First-principles data

Compound; Symmetry; System; Method; Result
Fr2CuAgTiS4; C222; +2% uniaxial strain along [010], other dimensions held; r2SCAN meta-GGA; "mean distance to the nearest neighbour 2.630 Å; shortest distance from S to its first shell of neighbours 2.289 Å; longest distance from S to its first shell of neighbours 2.594 Å"
HfTiTa2Si8; P2; +4.5% shear strain between [001] and [010]; r2SCAN meta-GGA; "mean distance to the nearest neighbour 2.541 Å; shortest distance from Ta to its first shell of neighbours 2.598 Å; longest distance from Ta to its first shell of neighbours 3.346 Å"
Cs2KRbSe6; Cm; on the lattice of Cs2KRbTe6; r2SCAN meta-GGA; "mean distance to the nearest neighbour 2.851 Å; mean distance from the Se site to its first shell of neighbours 2.384 Å"
RbCu4S3; P4/mmm; on the lattice of KCu4S3; r2SCAN meta-GGA; "mean distance to the nearest neighbour 2.436 Å; mean distance from the Rb site to its 20 nearest neighbours 3.611 Å"
Al2SSe2; Imm2; on the lattice of Ga2SSe2; r2SCAN meta-GGA; "mean distance to the nearest neighbour 2.279 Å; mean distance from the Al site to its 4 nearest neighbours 2.367 Å"
VW(001) slab; Imma; 17.4 Å film; r2SCAN meta-GGA; "mean distance to the nearest neighbour 2.634 Å; distance between the film's outermost nuclei 15.23 Å; shortest distance between two atoms 2.612 Å"
Ca2N2Br; C2/c; on the lattice of Ca2N2I; r2SCAN meta-GGA; "mean distance to the nearest neighbour 2.066 Å; mean distance from the Br site to its 6 nearest neighbours 3.276 Å"
KCdSbCl6(11-20) slab; P312; 3.4 Å film; r2SCAN meta-GGA; "mean distance to the nearest neighbour 2.553 Å; distance between the film's outermost nuclei 3.116 Å; shortest distance between two atoms 2.407 Å"
NiAgCu2(100) slab; I4/mmm; 5.6 Å film; r2SCAN meta-GGA; "mean distance to the nearest neighbour 2.546 Å; distance between the film's outermost nuclei 3.975 Å; shortest distance between two atoms 2.502 Å"
LaCo2(11-20) slab; P6/mmm; 3.9 Å film; DFT (PBEsol); "mean distance to the nearest neighbour 2.382 Å; distance between the film's outermost nuclei 1.772 Å; shortest distance between two atoms 2.104 Å"
YZrF6; Fm-3m; on the lattice of ScZrF6; r2SCAN meta-GGA; "mean distance to the nearest neighbour 2.032 Å; mean distance from the Y site to its 6 nearest neighbours 2.101 Å"
CdMn2TiO6; R3; on the lattice of CdMn2SnO6; HSE06 hybrid DFT; "mean distance to the nearest neighbour 1.975 Å; mean distance from the Ti site to its 6 nearest neighbours 1.987 Å"
ZrVS2; Pmma; on the lattice of ZrTiS2; r2SCAN meta-GGA; "mean distance to the nearest neighbour 2.530 Å; mean distance from the V site to its 6 nearest neighbours 2.522 Å"
wurtzite zinc telluride; P63mc; +2.4% biaxial strain in the (10-10) plane, other dimensions held; r2SCAN meta-GGA; "mean distance to the nearest neighbour 2.675 Å; shortest distance from Zn to its first shell of neighbours 2.675 Å; longest distance from Zn to its first shell of neighbours 2.707 Å"
Ca3N2; C2/m; (001) surface, 15.1 Å film; r2SCAN meta-GGA; "mean distance to the nearest neighbour 2.324 Å; distance between the film's outermost nuclei 15.38 Å; shortest distance between two atoms 2.174 Å"
CsCo3O6(010) slab; C2/m; 8.4 Å film; r2SCAN meta-GGA; "mean distance to the nearest neighbour 1.930 Å; distance between the film's outermost nuclei 7.054 Å; shortest distance between two atoms 1.712 Å"
B2 PdAl; -; +1.12% shear strain between [110] and [001]; r2SCAN meta-GGA; "mean distance to the nearest neighbour 2.629 Å; shortest distance from Pd to its first shell of neighbours 2.629 Å; longest distance from Pd to its first shell of neighbours 2.657 Å"
AlB2; P6/mmm; (11-20) surface, 9.0 Å film; r2SCAN meta-GGA; "mean distance to the nearest neighbour 1.911 Å; distance between the film's outermost nuclei 7.917 Å; shortest distance between two atoms 1.658 Å"
La3Al2Sn2(010) slab; Immm; 11.4 Å film; r2SCAN meta-GGA; "mean distance to the nearest neighbour 2.925 Å; distance between the film's outermost nuclei 9.318 Å; shortest distance between two atoms 2.522 Å"
ordered Sb2S1.5Se1.5; -; two-dimensional structure, +2% biaxial strain in its plane; r2SCAN meta-GGA; "mean distance to the nearest neighbour 2.545 Å; height between the outermost atoms 6.878 Å; shortest distance from Se to its first shell of neighbours 2.640 Å; longest distance from Se to its first shell of neighbours 2.894 Å"
Ca2Au2Cd3; C2/m; on the lattice of Ca2Au2Ag3; r2SCAN meta-GGA; "mean distance to the nearest neighbour 2.858 Å; mean distance from the Cd site to its first shell of neighbours 3.082 Å"
NbCu2; Cmcm; on the lattice of VCu2; r2SCAN meta-GGA; "mean distance to the nearest neighbour 2.481 Å; mean distance from the Nb site to its 12 nearest neighbours 2.598 Å"
In2Al5GaTe4S4; Cm; +3.6% biaxial strain in the (100) plane, other dimensions held; HSE06+D3; "mean distance to the nearest neighbour 2.547 Å; shortest distance from Ga to its first shell of neighbours 2.495 Å; longest distance from Ga to its first shell of neighbours 2.548 Å"
HfMnIrGe; F-43m; on the lattice of TiMnIrGe; r2SCAN meta-GGA; "mean distance to the nearest neighbour 2.585 Å; mean distance from the Hf site to its 8 nearest neighbours 2.585 Å"
B2 LiTl(110) slab; -; 7.2 Å film; r2SCAN meta-GGA; "mean distance to the nearest neighbour 2.967 Å; distance between the film's outermost nuclei 5.015 Å; shortest distance between two atoms 2.942 Å"
KAg2Sb; Fm-3m; on the lattice of KNa2Sb; DFT (PBEsol); "mean distance to the nearest neighbour 3.323 Å; mean distance from the Ag site to its 8 nearest neighbours 3.323 Å"
MnTe (manganese(II) telluride); Cmc21; +2.4% biaxial strain in the (100) plane, other dimensions held; DFT (PBEsol); "mean distance to the nearest neighbour 2.694 Å; shortest distance from Te to its first shell of neighbours 2.694 Å; longest distance from Te to its first shell of neighbours 2.711 Å"
AuAg4; -; thin film exposing the (10-11) face, about 10 Å thick ({733} on the underlying cubic axes), with Cu for the outermost Ag; DFT (PBEsol); "mean distance to the nearest neighbour 2.726 Å; height between the outermost atoms 8.390 Å; distance from a replaced site to the nearest atom of the rest of the film 2.592 Å"
KNaBeGeBr6; R3; on the lattice of KNaBeGeCl6; r2SCAN meta-GGA; "mean distance to the nearest neighbour 2.403 Å; mean distance from the Br site to its first shell of neighbours 2.273 Å"
Sn2Te2Se; Cmc21; -2.25% uniaxial strain along [100], other dimensions held; DFT (PBEsol); "mean distance to the nearest neighbour 2.903 Å; shortest distance from Se to its first shell of neighbours 2.780 Å; longest distance from Se to its first shell of neighbours 2.992 Å"
RbO4I(001) slab; I41/a; 12.9 Å film; HSE06 hybrid DFT; "mean distance to the nearest neighbour 1.962 Å; distance between the film's outermost nuclei 11.76 Å; shortest distance between two atoms 1.757 Å"
Ga2S2Te; R-3m; two-dimensional structure, 2 layers; r2SCAN+D3(BJ); "mean distance to the nearest neighbour 2.484 Å; height between the outermost atoms 15.63 Å; mean spacing of the layers 9.328 Å"